Calculated properties

1. BaInO3 in Pm-3m: r²SCAN slope of ω(P) for the highest-energy phonon 10.3 cm-1/GPa, −d ln ω_max/d ln V 2.02, lowest mode Grüneisen parameter γi, excluding modes below 50 cm-1 0.23, modulus of volume elasticity 117 GPa
2. Cd2GeAs4 in No. 62: r²SCAN average on-site harmonic force constant for cadmium 72 N/m, average on-site harmonic force constant for germanium 181 N/m, average on-site harmonic force constant for arsenic 145 N/m
3. Pr2Br5 in No. 11: r2SCAN+rVV10 highest lattice vibrational frequency 198 1/cm, frequency of the uppermost LO branch as q → 0 188 1/cm, average phonon frequency 111 1/cm, Debye temperature from the first moment of the phonon density of states 214 K, largest gap in the phonon spectrum 0 1/cm, vibrational zero-point energy 20.7 meV/atom
4. MnSiO3 in No. 15: r2SCAN+U ratio of bulk modulus to shear modulus 2.00, longitudinal sound velocity 6.43 km/s, speed of sound (transverse waves) 3.52 km/s, mean sound velocity vm 3.92 km/s, Debye temperature θD 516 K, κph,min 1.5 W/m·K
5. La6Zn2In in No. 71: r²SCAN N_5d(EF) of La in states/(eV·La atom) 1.24, N_4f(EF) of La in states/(eV·La atom) 0.12, N_3d(EF) of Zn in states/(eV·Zn atom) 0.017, N_5s(EF) of In in states/(eV·In atom) 0.033, N_5p(EF) of In in states/(eV·In atom) 0.58
6. WO2(SeO3) in No. 9: r²SCAN (remark: signs depend on the cell's orientation) frequency-doubling coefficient d11 -17.6 pm/V, frequency-doubling coefficient d13 -9.06 pm/V, frequency-doubling coefficient d33 1.76 pm/V, frequency-doubling coefficient d31 -1.43 pm/V, frequency-doubling coefficient d12 -0.76 pm/V, frequency-doubling coefficient d32 -0.42 pm/V
7. KGdP4O12 in No. 15: r²SCAN (remark: without LO-TO splitting) ω_max(Γ) 1352 1/cm
8. PuRu2 in No. 227, Mn substitutional on Ru (Mn_Ru), 1 of 16 replaced: PBEsol length of lattice vector a 7.379 angstrom, mean dopant–neighbour distance over the 6 closest atoms 2.485 angstrom, volume change per atom -0.777 %
9. Y2Zr2O7 in No. 12: r²SCAN electron polaron coupling constant α 1.92, polaronic binding energy of a conduction electron 143 meV, electron-polaron mass m_pol 0.74 m₀, effective LO phonon energy ħω_LO 72 meV
10. MgGaAlTe3Se in No. 1: r²SCAN refractive index for light polarized at θ = 74° from z and φ = −97° from x 2.555, refractive index for light polarized at θ = 72° from z and φ = −2° from x 2.580, refractive index for light polarized at θ = 24° from z and φ = 133° from x 2.642
11. Ag2InTe3 in No. 9: r2SCAN+rVV10 ħω_p 2.56 eV, Fermi velocity vF (rms) 4.17 ×10⁵ m/s, electrical resistivity times electron MFP 33.9 ×10⁻¹⁶ Ω m², ωp,min 2.25 eV, largest principal value of ωp 2.93 eV, resistivity scaling figure of merit ρλ for the best axis 25.5 ×10⁻¹⁶ Ω m²
12. CsCl-type TmCd in No. 221: BLYP E_f -0.29 eV per atom
13. Cs2MgSi in No. 63: r²SCAN ρ 3.112 g/cm^3, mean nearest-neighbor separation 3.260 angstrom, length of lattice vector a 11.79 angstrom, b 8.617 angstrom, c-axis lattice parameter 6.687 angstrom, average distance from the Si site to its 2 nearest neighbors 2.578 angstrom
14. Mn2Al3Si2 in No. 8: r²SCAN E_f -0.15 eV per atom
15. ZnBeSe2 (110) in No. 26, ZnBeSe2 termination above ZnBeSe2, from the bulk band edges: HSE06 E_vac − E_VBM 6.21 eV
16. La2AgAuIn6 in P4mm, 2 + 2 superlattice: LDA (remark: doubtful: it includes the strain energy of another functional's geometry) E_f -0.46 eV per atom
17. zircon-type LuVO4: HSE06 calculated electronic band gap 4.44 eV [experiment: band gap = 3.8 eV (single crystal)]
18. CuBe2GaSe4 in No. 82, temperature: 300: Boltzmann equation in r2SCAN+rVV10 average κ_lat (r2SCAN+vdW, 300 K) 15.7 W/m·K, lowest directional κL at 300 K (r2SCAN, phonon BTE) 15.61 W/m·K, max-to-min anisotropy ratio of the phonon thermal conductivity at 300 K from r²SCAN BTE calculations 1.01, r2SCAN Boltzmann-equation mean phonon linewidth relative to frequency at 300 K 0.72 %, wave-like tunneling fraction of the lattice thermal conductivity at 300 K from the Boltzmann transport equation with r2SCAN 0.51 %
19. Sr2Ru4Si2AsP in Amm2, -2% uniaxial strain along [010]: PBEsol lowest q = 0 optical phonon frequency ν_opt (minus sign if imaginary) 118.4 1/cm
20. La5Ta2O12 in C2/m: LDA (remark: doubtful: it includes the strain energy of another functional's geometry) E_f -3.66 eV per atom
21. Y2O2(O2) in No. 12, free carriers (electrons): r2SCAN + spin-orbit coupling maximum power factor divided by relaxation time at 300 K 23 ×10¹⁰ W/(m K² s), maximum power factor divided by relaxation time at 600 K 44 ×10¹⁰ W/(m K² s), maximum power factor divided by relaxation time at 900 K 50 ×10¹⁰ W/(m K² s)
22. Eu6SbO12 in No. 148: r²SCAN E_f -2.86 eV per atom
23. CuZnSn2O6 in No. 146: r²SCAN magnetic moment per atom 0.10 μB per atom
24. Mg7InBi6 in No. 146: r2SCAN+rVV10 N_5s(EF) of In in states/(eV·In atom) 0.024, N_5p(EF) of In in states/(eV·In atom) 0.059, N_6s(EF) of Bi in states/(eV·Bi atom) 0.004, N_6p(EF) of Bi in states/(eV·Bi atom) 0.73